Calculated properties

PET-MAD-S 1.6 (machine-learned potential) predicts that TiSn2 (I4/mcm) (remark: doubtful) has a unit cell volume of 279.5 Å³ and a number of atoms in the cell of 12. PET-OMat-S (machine-learned potential) predicts that SnAl2Cu7Pd2 (Imm2, No. 44) has a unit cell volume (24 atoms) of 327.3 Å³. DFT-PBE gives Sn2ZrBaO7 (Imma, No. 74) a volume of the conventional unit cell of 621.0 Å³ and a number of atoms in the cell of 44. SevenNet-l3i5+D3(BJ) (machine-learned potential) predicts that fluorite-type SiO2 has a unit cell volume of 94.62 Å³ and a number of formula units Z of 4. DFT-PBEsol gives Al5Ni4Cu (P4/mmm, No. 123) a unit cell volume of 119.4 Å³, a number of atoms in the cell of 10 and a volume per atom of 11.94 Å³. DFT (r2SCAN) predicts that MgBaO2 (P3121, No. 152) has a volume of the conventional unit cell (12 atoms) of 203.6 Å³. hybrid DFT (HSE06) gives NaB3CN2 (Cmcm, No. 63) a unit cell volume of 316.1 Å³ and a number of atoms in the cell of 28. PBEsol+D3(BJ) gives InLiP (P-3m1, No. 164) a unit cell volume of 120.8 Å³, a number of formula units Z of 2 and a volume per atom of 20.14 Å³. PET-MAD-S 1.6 (machine-learned potential) gives GaIn5N4Sb2 (Pmm2, No. 25) a unit cell volume (12 atoms) of 240.8 Å³. PET-OMat-S (machine-learned potential) predicts that SnZn4GeSi2N8 (P1, No. 1) has a unit cell volume (16 atoms) of 186.4 Å³. r2SCAN+U gives SnZnCuO4 (Imma, No. 74) a unit-cell volume (Z = 4) of 323.1 Å³. rigid-ion Morse (force field) predicts that Ca4ZnO5 (I4/mmm) has a conventional cell volume (20 atoms) of 258.0 Å³ and a volume per atom of 12.90 Å³.